Calculated properties

When Sr2MgRh4Sb3 (space group No. 115) is calculated with r2SCAN, the mean net atomic charge of Sr from Bader analysis is 1.40 e, the mean net atomic charge of Mg from Bader analysis is 1.52 e, the mean net atomic charge of Rh from Bader analysis is -0.99 e and the mean net atomic charge of Sb from Bader analysis is -0.12 e.
We ran r2SCAN+rVV10 on Tl2Pb2Te3 (space group No. 12) and found that its conduction-band density-of-states effective mass is 0.36 m0, its electron effective density of states (Nc) at 300 K is 5.4e+18 cm^-3, its energy offset of the second conduction band from the first is 0.99 eV, its hole effective mass is 0.29 m0, its density-of-states mass m_d* for holes is 0.51 m0 and its effective DOS N_v (T = 300 K) is 9e+18 cm^-3.
We ran r2SCAN+rVV10 on Rb2LiNbSe4 (space group No. 70) and found that its D_calc is 3.85 g/cm³, its energy relative to the most stable decomposition products is -4 meV/atom and its E_coh per atom is 3.90 eV per atom.
When GaAs0.5Sb0.5/AlAs0.5Sb0.5 on GaAs0.5Sb0.5(001) is calculated with HSE06+SOC, the band offset CBM(AlAs0.5Sb0.5) − CBM(GaAs0.5Sb0.5) is 0.372 eV, the band offset VBM(GaAs0.5Sb0.5) − VBM(AlAs0.5Sb0.5) is 0.441 eV, the calculated bandgap of GaAs0.5Sb0.5 is 0.754 eV and the calculated bandgap of AlAs0.5Sb0.5 is 1.57 eV.